Ag2BaSiTe3Se [P1] by r2SCAN+rVV10 => second-order elastic constant C44 14.2 GPa, second-order elastic constant C55 12.7 GPa, second-order elastic constant C66 15.9 GPa, second-order elastic constant C14 -3.7 GPa, second-order elastic constant C15 8.3 GPa, second-order elastic constant C16 -6.2 GPa
P63/mmc Mg(10-10) on C2/c BeP2(11-1) by r2SCAN+rVV10 => minimum atom–atom distance between film and substrate 2.48 Å, potential step due to the interface dipole -0.84 eV
Ba2CaCuFe2F14 [C2/c] by r2SCAN+U => bulk-to-shear modulus ratio 1.94, speed of longitudinal sound waves 4.59 km/s, S-wave velocity VS 2.54 km/s, average sound velocity 2.83 km/s, TD 352 K, glass limit of κ_lat 0.94 W m-1 K-1
Cu10MgY [Pmmm] by DFT-r2SCAN => reflectivity at 450 nm 56 %, reflectivity at 550 nm 65 %, reflectivity at 633 nm 69 %, reflectivity at 650 nm 71 %
C13H13NO [P-1] by r2SCAN+SOC => Eg (r2SCAN+SOC) 3.71 eV
Bi2Ba3Te2S4 [R-3m], (0001)-oriented surface, top layer Te, then Bi, from the bulk band edges by r2SCAN+rVV10 => surface electron affinity χ 4.6 eV
W2O11P2 [Pnma], at 600 K by DFT-r2SCAN => percentage ratio of third-order to harmonic forces under classical thermal sampling 18, 100 × τ_4ph⁻¹/τ_total⁻¹ for heat-carrying modes 28, percentage of κ_lat carried by phonon coherences 37
Sr3As2 (strontium arsenide) [Pnma], at 600 K by r2SCAN+rVV10 => median free path of the heat carriers 6.3 nm, v_median of heat-carrying phonons 2.1 km/s, κ-weighted median phonon relaxation time 2.9 ps
Pd2EuLa [Amm2] by DFT-r2SCAN => Vzz(La) 2.18 ×10²¹ V/m², asymmetry parameter of the electric field gradient at La 0.58, La NQCC (absolute value) 10.9 MHz, highest La NQR frequency 2.25 MHz, Vzz(Eu) -0.62 ×10²¹ V/m², asymmetry parameter of the electric field gradient at Eu 0.29
B6As5Sb [Pm], point defect V(As)^0 (site 1 of 5), 48-atom cell, from the pure elements by DFT-r2SCAN => formation energy 5.7 eV
Bi2MgTiO6 (bismuth magnesium titanate) [R3] by DFT-r2SCAN => me* (∥ ab) 1.8 mₑ, me* along c 0.86 mₑ
Zn2PtNi5 [Cmmm] by DFT-r2SCAN => 3d-projected local density of states at the Fermi level per eV per nickel atom 0.71, 5d-projected local density of states at the Fermi level per eV per platinum atom 0.32, 3d-projected local density of states at the Fermi level per eV per zinc atom 0.021
InY2RbS4 [P-6m2] by DFT-HSE06 => calculated lowest direct bandgap 3.04 eV, calculated band gap with SOC 2.34 eV
SrMgF4 (strontium magnesium fluoride) [Cmc2_1], point defect V(F), site 4a at 0 0.47 0.39 by DD-RSH-CAM => (1+/0) CTL above the VBM 10.58 eV, (1+/0) CTL below the CBM 2.79 eV, (0/1-) CTL above the VBM 11.01 eV, (0/1-) CTL below the CBM 2.36 eV
Th2C3 [I-43d] by DFT-r2SCAN => volume 16 Å³ per atom
Hf2AgBO6 [P2_1/c] by DFT-r2SCAN => mass density 8.44 g/cm3, formation energy ΔEcp relative to the most competing phases 84 meV/atom, atomization energy per atom 6.75 eV per atom